DFT results

Calculations on SrPt3Al5 in Cmcm with r2SCAN yield a hull distance of 36 meV per atom, a cohesive energy E<sub>c</sub> of 5.07 eV per atom, a DOS at the Fermi level of 0.36 per eV per atom, an unrenormalised electronic heat capacity coefficient of 7.74 mJ/(mol K²), a mass density of 7.96 g/cm^3 and a ΔE<sub>f</sub> with SOC of -0.968 eV per atom. With r2SCAN, we obtain for LaPd2Zn3 in P6/mmm a hull distance of 0.0 meV per atom, a cohesive energy E<sub>c</sub> of 3.40 eV per atom, a DOS at the Fermi level of 0.64 per eV per atom, an unrenormalised electronic heat capacity coefficient of 9.06 mJ/(mol K²) and a mass density of 8.39 g/cm^3.